Calculated properties

Task: estimate the r²SCAN result for Rh3Bi2Te2 (P2_1/c).
Answer: mean Bader charge on rhodium atoms -0.36 e, mean Bader charge on bismuth atoms 0.46 e and mean Bader charge on tellurium atoms 0.08 e

Q: What does r²SCAN give for Ti3Mn8In (Cm)?
A: The N(EF) is 0.60 per eV per atom.

Q: What does an optimally tuned hybrid with spin-orbit coupling give for MgHgCdZnTe4 (I-4)?
A: The calculated Eg is 2.00 eV.

Task: estimate the r²SCAN+rVV10 result for the Ti2CCl2/1L HfS2 contact.
Answer: Wad (unrelaxed) 0.240 J/m², interfacial spacing 3.31 Å, contact work function 4.64 eV and E_vac(with sheet) − E_vac(without sheet) 0.502 eV

Task: estimate the r²SCAN+rVV10 result for NaCl-type tin arsenide.
Answer: enthalpy of formation -0.09 eV atom⁻¹

Q: What does r²SCAN give for Y3Cu5 (Cmcm)?
A: The spectral reflectance R(λ) at 450 nm is 46 %, the spectral reflectance R(λ) at 550 nm is 63 %, the spectral reflectance R(λ) at 633 nm is 71 % and the spectral reflectance R(λ) at 650 nm is 72 %.

Q: What does r²SCAN+rVV10 shifted to the HSE06 gap give for RbMgScBr6 (P-31c)?
A: The absorption threshold for vertical transitions at α = 1 μm⁻¹ is 4.76 eV, the calculated offset of the absorption onset above the band gap is 0.01 eV, the absorption threshold for vertical transitions at α = 10 μm⁻¹ is 4.82 eV, the direct optical absorption coefficient α at λ = 589 nm is 0.00 per μm and the ideal solar conversion efficiency of a 0.5 micron thick PV cell without phonon-assisted absorption is 0.0 %.

Task: estimate the r²SCAN result for ScLaPt2Al2 (P-3m1) (pressure: 4 GPa).
Answer: lowest optical phonon frequency at Γ (imaginary shown as negative) 75.10 1/cm